r²SCAN with spin–orbit coupling run on Pb3O4 (Pbam) finished: intrinsic Seebeck coefficient along the a axis at 600 K = 301 μV/K, intrinsic Seebeck coefficient along the a axis at 900 K = 197 μV/K, undoped b-axis Seebeck coefficient at 600 K = -272 μV/K, undoped b-axis Seebeck coefficient at 900 K = -161 μV/K, undoped c-axis Seebeck coefficient at 900 K = -91 μV/K
HSE06 with spin–orbit coupling run on Ca3Ga5 (Cmcm) finished: intrinsic Seebeck coefficient at 600 K = 12 μV/K, intrinsic Seebeck coefficient at 900 K = 18 μV/K
HSE06 with spin–orbit coupling run on Sr5As4 (Cmce) finished: intrinsic Seebeck coefficient along the a axis at 600 K = -946 μV/K, intrinsic Seebeck coefficient along the a axis at 900 K = -407 μV/K, undoped b-axis Seebeck coefficient at 600 K = -73 μV/K, undoped b-axis Seebeck coefficient at 900 K = -105 μV/K, undoped c-axis Seebeck coefficient at 600 K = 103 μV/K, undoped c-axis Seebeck coefficient at 900 K = 37 μV/K
HSE06 with spin–orbit coupling run on ordered ZnTe0.8S0.2 (Imm2) finished: intrinsic Seebeck coefficient at 900 K = -473 μV/K